Calculated properties

trigonal ordered Rb<sub>0.5</sub>K<sub>1.5</sub>NaAs (P3m1, #156) by HSE06 -> calculated minimum direct band gap 0.76 eV, calculated band gap including spin-orbit coupling 0.68 eV
monoclinic C<sub>5</sub>H<sub>10</sub> (P2<sub>1</sub>/c, #14) by HSE06 -> calculated minimum direct band gap 8.37 eV, calculated band gap including spin-orbit coupling 8.20 eV